When trigonal Ca$_2$Ge$_2$ICl$_5$ (space group No. 164) is calculated with r2SCAN+rVV10, the cell volume is 579.8 Å³, the number of formula units Z is 2 and the volume per atom is 28.99 Å³.

When orthorhombic Ru$_2$SrS$_5$ (space group No. 29) is calculated with DFT (r2SCAN), the cell volume is 584.3 Å³, the number of atoms in the cell is 32 and the volume per atom is 18.26 Å³.